When AlTa6Ge [Pm-3, No. 200] is calculated with r2SCAN meta-GGA, the states at the Fermi level per eV per atom of its element (Ta 5d) is 1.46, the states at the Fermi level per eV per atom of its element (Al 3p) is 0.48, the states at the Fermi level per eV per atom of its element (Ge 4s) is 0.042 and the states at the Fermi level per eV per atom of its element (Ge 4p) is 0.24.